Computed values

C<sub>11</sub>H<sub>18</sub>N<sub>2</sub>O<sub>2</sub> [#2]
functional: r²SCAN+rVV10
cell volume V (Z = 2): 522.1 Å³

CdHgCl4 [P-4m2]
functional: PET-MAD-S 1.6+D3(BJ) (machine-learned potential)
cell volume V: 151.6 Å³
number of atoms in the cell: 6

AlTi<sub>4</sub>SiC<sub>2</sub> [#187]
functional: PET-OMat-S (machine-learned potential)
cell volume V: 107.8 Å³
number of formula units Z: 1

Pd<sub>4</sub>Nd<sub>7</sub>Gd<sub>4</sub>Li<sub>9</sub> [#65]
functional: PBE+U
cell volume V: 1244 Å³
number of formula units Z: 2
volume per atom: 25.92 Å³